DFT results

formula; space group; functional; result
monoclinic indium orthoniobate; -; BEEF-vdW; cell volume (Z = 2) 150.7 Å³
SrMgH4; #36; r2SCAN; "cell volume 297.4 Å³; number of formula units Z 4; volume per atom 12.39 Å³"
CuAu-type InGaP2; -; rVV10; "cell volume 95.29 Å³; number of formula units Z 1"
In4AlP5; #119; PET-OMAD-S (machine-learned potential); "cell volume 486.2 Å³; number of atoms in the cell 20"
Li5Mn2Fe3O10; #15; r2SCAN+U; "cell volume 716.8 Å³; number of atoms in the cell 80; volume per atom 8.960 Å³"
spinel cadmium aluminum oxide; -; TM; "cell volume (Z = 8) 593.0 Å³; volume per atom 10.59 Å³"
TaZnAl2; #119; PET-OMat-S (machine-learned potential); cell volume (8 atoms) 126.7 Å³
ZnAl2TaS6; P2/c; r2SCAN+rVV10; "cell volume 1470 Å³; number of formula units Z 8; volume per atom 18.37 Å³"
TaGeSi; #43; HSE06; "cell volume 369.1 Å³; number of atoms in the cell 24"
YFe3CoB4; #11; r2SCAN; "cell volume 177.8 Å³; number of atoms in the cell 18; volume per atom 9.880 Å³"
AlInB2Sb3As; #8; r2SCAN+rVV10; "cell volume 738.8 Å³; number of atoms in the cell 32"
BaTiS3; Cc; r2SCANh; cell volume (Z = 4) 473.4 Å³
TiW; #221; WC; cell volume (2 atoms) 31.38 Å³
beta-manganese(IV) oxide; #136; PET-OMat-S (machine-learned potential); "cell volume (6 atoms) 58.58 Å³; volume per atom 9.764 Å³"
Ag3GeS4; #121; r2SCAN; cell volume (Z = 2) 357.8 Å³
Cs2TiI2Br4; #139; r2SCAN+D3(BJ)-ATM; "cell volume 666.4 Å³; number of formula units Z 2"
La2HfZrPt2; #72; PBEsol; "cell volume 597.6 Å³; number of formula units Z 4"
PtAl3; #164; PET-OMat-S (machine-learned potential); "cell volume 64.39 Å³; number of atoms in the cell 4"
RbAuC2; #123; HSE06; "cell volume 108.2 Å³; number of formula units Z 1"
LaPTe3; #11; PBE; cell volume (Z = 2) 301.1 Å³
IrSe2; Pnma; AM05; "cell volume 465.6 Å³; number of formula units Z 8"
TaPt3; #59; PBEsol; "cell volume (8 atoms) 123.0 Å³; volume per atom 15.37 Å³"
Li2SbNbO6; #146; CHGNet 0.3.0 (machine-learned potential); cell volume (hexagonal axes, 30 atoms) 327.1 Å³
Li2AuSb; F-43m; HSE06; cell volume (Z = 4) 280.2 Å³
In2CrF6; P-1; r2SCAN+U; "cell volume 125.9 Å³; number of atoms in the cell 9"
NbCu2Zn3; #123; AM05; cell volume (Z = 1) 80.27 Å³
VAsP; C2/m; WC; "cell volume 179.0 Å³; number of formula units Z 4"
BaScAuSe3; #11; r2SCAN; "cell volume 310.5 Å³; number of formula units Z 2"
Ba2Mg2SiGe; #26; WC; cell volume (12 atoms) 329.4 Å³
BaGaAlTe4; P4/nbm; r2SCAN+rVV10; "cell volume 487.1 Å³; number of formula units Z 2"
Mg2CdZn2Te5; #160; PET-MAD-S 1.6 (machine-learned potential); "cell volume (hexagonal axes) 955.5 Å³; number of formula units Z 3; volume per atom 31.85 Å³"
PmS2; #14; r2SCAN; "cell volume 259.9 Å³; number of atoms in the cell 12"